DFT results

| Formula | Method | Remark | Result |
|---|---|---|---|
| a-C9Si91 (2.411 g/cc) | r²SCAN+rVV10 | a learned potential made the glass | Young's modulus 128.811 GPa; average bond distance 2.282 Å; formation energy E_f 0.282 eV atom⁻¹; hydrostatic pressure -0.253 GPa |
| amorphous Si62C38 at 2.280 g/cm³ | r²SCAN+rVV10 | a learned potential made the glass | Young's modulus 144.403 GPa; average bond distance 2.032 Å; formation energy E_f 0.317 eV atom⁻¹; hydrostatic pressure -6.190 GPa |
| a-B0.64N0.07H0.29 (2.025 g/cc) | r²SCAN+rVV10 | a learned potential made the glass | Young's modulus 219.977 GPa; average coordination number Z 5.664; average bond distance 1.748 Å; formation energy E_f -0.039 eV atom⁻¹; hydrostatic pressure 7.101 GPa |
| a-B10C90 (2.898 g/cc) | r²SCAN+rVV10 | a learned potential made the glass | Young's modulus 574 GPa; average coordination number Z 3.62; average bond distance 1.530 Å; formation energy E_f 0.561 eV atom⁻¹; hydrostatic pressure 5.6 GPa |
| a-Si0.73H0.27 (2.090 g/cc) | r²SCAN+rVV10 | a learned potential made the glass | Young's modulus 81.8 GPa; average coordination number Z 3.98; average bond distance 2.342 Å; formation energy E_f 0.212 eV atom⁻¹; hydrostatic pressure 1.7 GPa |
| a-C17N18Si65 (2.502 g/cc) | r²SCAN+rVV10 | a learned potential made the glass | Young's modulus 164.321 GPa; average bond distance 2.041 Å; formation energy E_f -0.103 eV atom⁻¹; hydrostatic pressure -5.165 GPa |
| a-C0.81H0.19 (3.217 g/cc) | r²SCAN+rVV10 | a learned potential made the glass | Young's modulus 814.254 GPa; average coordination number Z 3.844; average bond distance 1.501 Å; formation energy E_f 0.507 eV atom⁻¹; hydrostatic pressure 40.462 GPa |